First-principles data

compound  symmetry  method  result
AlScO3  R3c, no. 161  PET-OMat-S (machine-learned potential)  unit cell volume (hexagonal axes) 301.1 Å³; number of formula units Z 6
PbGeP2  P3m1, no. 156  PET-OMat-S+D3(BJ) (machine-learned potential)  volume of the conventional unit cell 107.4 Å³; number of formula units Z 1